Simulation summary

CaCoCuSi2 (I-4m2) was studied in SevenNet-0 (machine-learned potential), where its cell volume equals 156.4 Å³ and its number of formula units Z equals 2.

Within DFT (r2SCAN), TaMoIrPt (Pmmm) is found to have a conventional cell volume of 61.60 Å³, a number of atoms in the cell of 4 and a volume per atom of 15.40 Å³.

KLa2FeO6 (R-3) was studied in DFT (PBEsol), where its conventional cell volume (hexagonal axes) equals 418.0 Å³ and its number of formula units Z equals 3.

Within PBE+U, gadolinium cobalt carbide (Gd₃Co₃C) (Fd-3m, cubic) is found to have a conventional cell volume of 2045 Å³ and a number of formula units Z of 16.

Within SOGGA11, Al₄SbP₃ (P-43m, cubic) is found to have a cell volume of 179.2 Å³ and a number of formula units Z of 1.

Within DFT (r2SCAN), Cu20Zn3Be7O40 (P3m1) is found to have a volume of the unit cell of 646.1 Å³ and a number of atoms in the cell of 70.

Within r²SCAN+SOC, Nb₄Rh intermetallic (I4/m, tetragonal) is found to have a cell volume (10 atoms) of 171.2 Å³.

Within DFT (r2SCAN), V₈Nb intermetallic (I4/mmm, tetragonal) is found to have a unit cell volume of 249.4 Å³ and a number of formula units Z of 2.

Within DFT (r2SCAN), scandium tantalum nitride (ScTa₄N₅) (I4/m, tetragonal) is found to have a unit cell volume (20 atoms) of 214.6 Å³.

sodium silver rhenium chloride (NaAgReCl₆) (P-31c, trigonal) was studied in r²SCAN+rVV10, where its cell volume V (Z = 2) equals 420.5 Å³.

Within DFT (PBEsol), Ca₂SeSO₂ (R3m, rhombohedral) is found to have a volume of the conventional unit cell (hexagonal axes) of 334.2 Å³ and a number of formula units Z of 3.

Mg5ZnTe6 (P31m) was studied in PET-OMAD-S (machine-learned potential), where its cell volume (Z = 1) equals 389.2 Å³.

tetragonal rubidium hexaiodostannate(IV) was studied in DFT (PBE), where its volume of the unit cell equals 826.9 Å³, its number of atoms in the cell equals 18 and its volume per atom equals 45.94 Å³.

niobium tin sulfide (NbSn₃S₈) (R-3m, rhombohedral) was studied in DFT (PBE), where its cell volume (hexagonal axes, Z = 3) equals 871.3 Å³.

sodium tungsten fluoride (NaWF₄) (P2/c, monoclinic) was studied in r²SCAN+U, where its unit-cell volume equals 166.1 Å³ and its number of formula units Z equals 2.

Within DFT (PBE), lanthanum bismuth antimonide (La₄BiSb) (I4mm, tetragonal) is found to have a unit cell volume of 404.7 Å³ and a number of atoms in the cell of 12.

dipotassium diselenide (K₂Se₂) (P-62m, hexagonal) was studied in DFT (r2SCAN), where its unit cell volume equals 417.2 Å³, its number of formula units Z equals 3 and its volume per atom equals 34.77 Å³.

Within optB88-vdW, zinc blende boron monophosphide (F-43m, cubic) is found to have a unit cell volume (Z = 4) of 94.40 Å³.

lanthanum ruthenium germanide (LaRu₂Ge₂) (I4/mmm, tetragonal) was studied in PW91, where its conventional cell volume (10 atoms) equals 191.2 Å³.

Lu₂SiSe (R-3m, rhombohedral) was studied in r²SCAN+D3(BJ)-ATM, where its cell volume V (hexagonal axes, 12 atoms) equals 272.8 Å³.

Within DFT (r2SCAN), cobalt niobium nitride (CoNb₈N₉) (P-6m2, hexagonal) is found to have a cell volume V (36 atoms) of 405.7 Å³ and a volume per atom of 11.27 Å³.

Within DFT (PBEsol), copper aluminium disulphide (CuAlS₂) (Pmn2₁, orthorhombic) is found to have a cell volume of 145.5 Å³, a number of formula units Z of 2 and a volume per atom of 18.19 Å³.

Within hybrid DFT (HSE06), Au₄Te₂SeS (Cm, monoclinic) (remark: doubtful: it relaxed to a cell whose proportions differ from the given one's by over 8%) is found to have a unit cell volume of 420.0 Å³ and a number of formula units Z of 2.

Within r²SCAN+rVV10, Au (Fm-3m) is found to have a unit-cell volume (4 atoms) of 69.46 Å³.

Within SevenNet-0 (machine-learned potential), indium silver tin oxide (InAgSn₂O₆) (I-42m, tetragonal) is found to have a cell volume (Z = 2) of 257.3 Å³.

TaNbNiSi2 (Cm) was studied in DFT (r2SCAN), where its unit cell volume equals 140.3 Å³ and its number of formula units Z equals 2.

Within DFT (r2SCAN), Mg₂In₂Ga₁₅ intermetallic (R-3m, rhombohedral) is found to have a cell volume (hexagonal axes) of 1132 Å³, a number of atoms in the cell of 57 and a volume per atom of 19.86 Å³.

Within DFT (r2SCAN), MgSnP2 (Pna21) is found to have a conventional cell volume of 400.2 Å³ and a number of atoms in the cell of 16.

cesium potassium oxide (CsKO₂) (C2/c, monoclinic) was studied in SCAN+rVV10, where its conventional cell volume equals 356.3 Å³ and its number of formula units Z equals 4.

Ti3Nb3C4 (P3m1) was studied in DFT (r2SCAN), where its unit-cell volume (10 atoms) equals 129.6 Å³.

Within r²SCAN0, lanthanum nickel dicarbide (LaNiC₂) (Amm2, orthorhombic) is found to have a conventional cell volume of 110.3 Å³ and a number of atoms in the cell of 8.

Ba₂(Se₂O₅)(SeO₃) (P-1, triclinic) was studied in DFT (r2SCAN), where its unit cell volume equals 500.0 Å³, its number of formula units Z equals 2 and its volume per atom equals 19.23 Å³.